Calculated properties

formula & symmetry & system & theory & remark & result \\
\hline
rhombohedral B4Ni & #166 & - & r²SCAN & - & energy released on reaction with solid Cu 0.00 eV per Cu atom; weight gain in the first step of copper uptake 0.0 % \\
monoclinic Cu2I6Np & #12 & - & r2SCAN+rVV10 & - & magnetization 0.10 T; spin polarization at the Fermi level 78 % \\
monoclinic Ga2IrMg & #14 & 193Ir Mössbauer spectroscopy & r²SCAN & - & Ir isomer shift δ (vs. Ir metal) -0.01 mm/s \\
rhombohedral AlMgPd4Sc2 & #166 & - & r²SCAN & - & reflectivity at 450 nm 33 %; reflectivity at 550 nm 41 %; reflectivity at 633 nm 48 %; reflectivity at 650 nm 54 % \\
C3H4KN7O & P21 & - & r2SCAN+rVV10 & - & mean onsite force constant of the potassium atoms 45 N/m; mean onsite force constant of the carbon atoms 853 N/m; mean onsite force constant of the oxygen atoms 534 N/m; mean onsite force constant of the nitrogen atoms 630 N/m; mean onsite force constant of the hydrogen atoms 240 N/m \\
Hf2ZrRh3 & P4/mmm & - & r²SCAN & - & abs(CQ) for Zr 22.0 MHz; maximum zirconium nuclear quadrupole resonance (NQR) frequency 6.60 MHz \\
monoclinic C4H14CuK2N6O8 & #14 & - & r2SCAN+rVV10 & - & Vzz at the K nucleus -2.39 ×10²¹ V/m²; η of the EFG at K 0.41; abs(CQ) for K 3.48 MHz; maximum potassium nuclear quadrupole resonance (NQR) frequency 1.79 MHz; Vzz at the Cu nucleus -3.80 ×10²¹ V/m²; η of the EFG at Cu 0.61 \\
trigonal HfSSe & #156 & temperature: 300 K & r2SCAN+rVV10 & - & median mean free path of heat carriers 72 nm; median velocity of the phonons responsible for heat conduction 2.8 km s⁻¹; median τph (heat carriers) 24 ps \\
trigonal MgSb4Se7 & #164 & - & r2SCAN+rVV10 & - & effective mass of conduction electrons within the a–b plane 0.18 m_e; electron m* (∥ c) 0.62 m_e \\
orthorhombic Au10In2Sr & #69 & - & r²SCAN & - & Sr 4d partial density of states at the Fermi level per eV per Sr atom 0.26; Au 5d partial density of states at the Fermi level per eV per Au atom 0.072; In 5s partial density of states at the Fermi level per eV per In atom 0.14; In 5p partial density of states at the Fermi level per eV per In atom 0.32 \\
CaTaNbO6 & P-31c & - & r²SCAN & - & calculated change in the smallest direct energy gap per unit volumetric strain -0.69 eV; B 97.3 GPa \\
tetragonal Ca6MoO8 & #139 & - & HSE & - & electronic part of the relative permittivity (εel) 3.42; optical index n 1.85; birefringence Δn 0.016; below-bandgap Fresnel reflectance 0.089; clamped-ion polarisability 22.7 Å³ per formula unit \\
monoclinic Cl2HTl & #11 & freestanding sheet, 3 layers thick & r2SCAN+rVV10 & - & E_vac − E_CBM 3.40 eV \\
a-Ge30Te38Se32 & - & - & r2SCAN+rVV10 & a learned potential made the glass; its conductivities tend to be high & Cahill-Pohl minimum thermal conductivity at 300 K 0.25 W m-1 K-1; Cahill-Pohl minimum thermal conductivity at high temperature 0.25 W m-1 K-1; vL 2.22 km s⁻¹; shear-wave velocity VS 1.21 km s⁻¹ \\
Na2Li(NH2)3 & P42/m & - & HSE & - & electronic part of the relative permittivity (εel) 2.59; optical index n 1.61; birefringence Δn 0.018; below-bandgap Fresnel reflectance 0.055; clamped-ion polarisability 8.65 Å³ per formula unit \\
monoclinic Cu2O11Ta4 & #15 & - & r²SCAN & - & heat of formation -2.60 eV/atom \\
Tl2ZrCl4Br2 & C2/m & - & GGA-PBEsol & - & heat of formation -1.46 eV/atom \\
orthorhombic CoKS3Zr & #63 & - & r2SCAN shifted to the HSE06 gap & - & calculated absorption threshold measured from the band-gap energy 0.33 eV; absorption threshold for vertical transitions at α = 10 μm⁻¹ 1.71 eV; direct absorption coefficient at 589 nm 14 per μm; theoretical maximum power conversion efficiency of a 0.5 μm thick solar cell from direct absorption 23.6 % \\
hexagonal NbO4Tl3 & #173 & - & r2SCANh & - & heat of formation -1.71 eV/atom \\
pyrochlore scandium disilicate & - & - & r²SCAN & - & total (electronic + ionic) dielectric constant 22.5 \\
monoclinic Al7Ga6 & #12 & - & r²SCAN & - & bare intraband plasma frequency ħω_p 8.94 eV; lowest of the three principal unscreened plasma energies 8.31 eV; energy of the lowest-lying plasmon 14.45 eV; LSPR quality factor −ε′/ε″ (λ = 633 nm) 2.2; solar absorptivity of the opaque material 10 %; luminous transmittance of a 10 nm thick film 8 % \\
orthorhombic Ir2S2Sc7 & #44 & - & r²SCAN & - & Sc 3d partial density of states at the Fermi level per eV per Sc atom 0.63; Ir 5d partial density of states at the Fermi level per eV per Ir atom 0.15; S 3p partial density of states at the Fermi level per eV per S atom 0.017 \\
CaYCuSe3 & Cmcm & - & r²SCAN & - & average longitudinal optical (LO) phonon energy 27 meV \\
orthorhombic Hf2Nb3Pd3Ti3Zr & #35 & - & optB86b-vdW & doubtful: it includes the strain energy of another functional's geometry & enthalpy of mixing ΔH_mix from the P4mm end members HfTiNbPd and ZrTiNbPd 0.315 meV per atom \\
CaB4S7 & Pmn21 & S on B's site, site 4b at 0.12 0.67 0.37 & DD-RSH-CAM & further charges may be stable & (3+/+) CTL above the VBM 0.79 eV; (3+/+) CTL below the CBM 3.39 eV; (+/0) CTL above the VBM 1.58 eV; donor ionization energy (+/0) 2.60 eV; acceptor ionization energy (0/-) 1.79 eV; (0/-) CTL below the CBM 2.40 eV \\
trigonal ordered Mg0.5Cd0.5Se & #156 & hydrogen at an interstitial site (H_{i}), in the growth limit that most favours this defect & r2SCAN+rVV10 with HSE06 band edges & - & energy of formation for net charge +1 with the electron chemical potential at the VBM 0.41 eV; energy of formation for net charge 0 with the electron chemical potential at the VBM 2.72 eV; energy of formation for net charge -1 with the electron chemical potential at the VBM 3.62 eV \\
orthorhombic CsErS4Si & #19 & - & r2SCAN+rVV10 & - & number of 5p electrons per cesium atom in filled states 6.0; centroid of the occupied Cs 5p PDOS (E_VBM = 0) -7.37 eV; number of 5d electrons per erbium atom in filled states 1.7; number of 3p electrons per silicon atom in filled states 2.2; number of 3p electrons per sulfur atom in filled states 4.8; centroid of the occupied S 3p PDOS (E_VBM = 0) -1.82 eV \\
V2CoRh3 & Cmmm & - & r²SCAN & - & volume 13.1 Å³ per atom \\
Ba3Sn2Bi2 & C2/m & - & r2SCAN+rVV10 & - & closest Sn–Sn contact distance 2.99 angstrom; closest Bi–Bi contact distance 3.14 angstrom; dNN(Ba–Sn) 3.57 angstrom \\
monoclinic Ca3Ga2Ni4 & #12 & - & r²SCAN & - & number of 3d electrons per nickel atom in filled states 9.0; band center ε_3d − EF of occupied Ni states -1.68 eV; number of 4s electrons per gallium atom in filled states 1.5; band center ε_4s − EF of occupied Ga states -6.80 eV; number of 4p electrons per gallium atom in filled states 2.9; band center ε_4p − EF of occupied Ga states -2.72 eV \\
monoclinic Ag2CdSe2SiTe2 & #5 & - & HSE & - & calculated Eg^dir 1.33 eV; calculated band gap with SOC 1.17 eV \\
orthorhombic CrFP2 & #63 & - & r²SCAN & - & formation energy relative to the convex hull 366 meV per atom; E_coh 3.69 eV/atom; calculated density 3.49 g/cm^3 \\